| compound | symmetry | theory | conventional cell volume (8 atoms) [Å³] |
|---|---|---|---|
| CuAl7 | P4/mmm | BEEF-vdW | 125.5 |